DFT results

compound  space group  method  conventional cell volume [Å³]  number of atoms in the cell  volume per atom [Å³]
CoTe  #194  PET-OMat-S (machine-learned potential)  69.98  4  17.50